First-principles data

Ti₂PtAuBN (space group P3̄m1) / r²SCAN / density: 11.61 g/cm³ / energy above competing phases: 91 meV/atom / cohesive energy: 5.98 eV/atom / states at Fermi level: 0.43 per eV per atom
Zr₆ReOs₂ (space group I4/mcm) / r²SCAN / density: 9.98 g/cm³ / energy above competing phases: 63 meV/atom / cohesive energy: 6.69 eV/atom / states at Fermi level: 0.96 per eV per atom
amorphous Nb51Ti49 oxide / r2SCAN+rVV10 (remark: a learned potential made the glass) / density: 4.252 g/cm³ / Young's modulus: 91.670 GPa / mean coordination of the cations: 5.590 / mean bond length: 1.945 Å / formation energy: -3.044 eV/atom
Zr₆Rh₇Al₁₆ (space group Fm3̄m) / r²SCAN / density: 6.11 g/cm³ / hydrostatic bulk modulus: 155 GPa / longitudinal sound speed: 6.38 km/s